r²SCAN with spin–orbit coupling predicts that hole transport in ZrNiSn half-Heusler (remark: The undoped crystal's own electrons and holes change the coefficient by 10 μV/K or more up to 10¹⁸ per cm³ at 600 K and up to 10²⁰ at 900 K, and the second set's often at heavier doping and lower temperature too. Those values, of which some even have their sign reversed, hang on the gap, and on giving electrons and holes the same relaxation time. HSE06 gives these bands a gap of 0.58 eV) has a thermoelectric power at 300 K and a carrier density of 1e+18 cm⁻³ of 630 μV/K, a thermoelectric power at 300 K and a carrier density of 1e+19 cm⁻³ of 432 μV/K, a thermoelectric power at 300 K and a carrier density of 1e+20 cm⁻³ of 237 μV/K and a thermoelectric power at 300 K and a carrier density of 1e+21 cm⁻³ of 73 μV/K. HSE06 with spin–orbit coupling predicts that hole transport in SnAs4Se7 (space group #164) has a thermoelectric power at 300 K and a carrier density of 1e+18 cm⁻³ of 541 μV/K, a thermoelectric power at 300 K and a carrier density of 1e+19 cm⁻³ of 342 μV/K and a thermoelectric power at 300 K and a carrier density of 1e+20 cm⁻³ of 138 μV/K. HSE06 with spin–orbit coupling gives n-type carriers in CaSb2O4 (space group #12) a thermoelectric power at 300 K and a carrier density of 1e+18 cm⁻³ of -583 μV/K, a thermoelectric power at 300 K and a carrier density of 1e+19 cm⁻³ of -385 μV/K, a thermoelectric power at 300 K and a carrier density of 1e+20 cm⁻³ of -192 μV/K and a thermoelectric power at 300 K and a carrier density of 1e+21 cm⁻³ of -53 μV/K. r²SCAN with spin–orbit coupling gives n-type carriers in NdRh3C (space group #221) (remark: The undoped crystal's own electrons and holes change the coefficient by 10 μV/K or more up to 10²¹ per cm³ at 300 K, up to 10²¹ at 600 K and up to 10²¹ at 900 K, and the second set's often at heavier doping and lower temperature too. Those values hang on the overlap, and on giving electrons and holes the same relaxation time. r2SCAN can close a real gap. In the DFT code and without spin-orbit coupling, HSE06 gives these bands no gap) a thermoelectric power at 300 K and a carrier density of 1e+18 cm⁻³ of -7 μV/K, a thermoelectric power at 300 K and a carrier density of 1e+19 cm⁻³ of -7 μV/K, a thermoelectric power at 300 K and a carrier density of 1e+20 cm⁻³ of -7 μV/K and a thermoelectric power at 300 K and a carrier density of 1e+21 cm⁻³ of -7 μV/K. r²SCAN with spin–orbit coupling gives n-type carriers in InBi (space group #129) (remark: The undoped crystal's own electrons and holes change the coefficient by 10 μV/K or more up to 10²⁰ per cm³ at 300 K, up to 10²¹ at 600 K and up to 10²¹ at 900 K, and the second set's often at heavier doping and lower temperature too. Those values, of which some even have their sign reversed, hang on the overlap, and on giving electrons and holes the same relaxation time. r2SCAN can close a real gap. HSE06 gives these bands no gap) a thermoelectric power at 300 K and a carrier density of 1e+18 cm⁻³ of 34 μV/K, a thermoelectric power at 300 K and a carrier density of 1e+19 cm⁻³ of 34 μV/K, a thermoelectric power at 300 K and a carrier density of 1e+20 cm⁻³ of 25 μV/K and a thermoelectric power at 300 K and a carrier density of 1e+21 cm⁻³ of -34 μV/K. r²SCAN with spin–orbit coupling predicts that holes in CdSnAsP (space group R3m) (remark: The undoped crystal's own electrons and holes change the coefficient by 10 μV/K or more up to 10²⁰ per cm³ at 300 K, up to 10²⁰ at 600 K and up to 10²⁰ at 900 K, and the second set's often at heavier doping and lower temperature too. Those values, of which some even have their sign reversed, hang on the overlap, and on giving electrons and holes the same relaxation time. r2SCAN can close a real gap. HSE06 gives these bands a gap of 0.05 eV) has a thermoelectric power at 300 K and a carrier density of 1e+18 cm⁻³ of -28 μV/K, a thermoelectric power at 300 K and a carrier density of 1e+19 cm⁻³ of -6 μV/K, a thermoelectric power at 300 K and a carrier density of 1e+20 cm⁻³ of 98 μV/K and a thermoelectric power at 300 K and a carrier density of 1e+21 cm⁻³ of 35 μV/K. r²SCAN with spin–orbit coupling predicts that holes in La2Cu2O2SeS (space group P4mm) has a thermoelectric power at 300 K and a carrier density of 1e+18 cm⁻³ of 566 μV/K, a thermoelectric power at 300 K and a carrier density of 1e+19 cm⁻³ of 371 μV/K, a thermoelectric power at 300 K and a carrier density of 1e+20 cm⁻³ of 198 μV/K and a thermoelectric power at 300 K and a carrier density of 1e+21 cm⁻³ of 65 μV/K. r²SCAN with spin–orbit coupling predicts that hole transport in SrHCl (space group #129) (remark: The holes are so heavy that they may hop rather than move in bands, which the calculation assumes) has a thermoelectric power at 300 K and a carrier density of 1e+18 cm⁻³ of 790 μV/K, a thermoelectric power at 300 K and a carrier density of 1e+19 cm⁻³ of 592 μV/K, a thermoelectric power at 300 K and a carrier density of 1e+20 cm⁻³ of 393 μV/K and a thermoelectric power at 300 K and a carrier density of 1e+21 cm⁻³ of 191 μV/K.